[PET-OMAD-S (machine-learned potential)] BaCdSb₂ (No. 129): cell volume (8 atoms) = 246.5 Å³, volume per atom = 30.81 Å³
[r2SCAN+rVV10] Tl₃LaCl₆ (No. 14): cell volume V (20 atoms) = 641.2 Å³, volume per atom = 32.06 Å³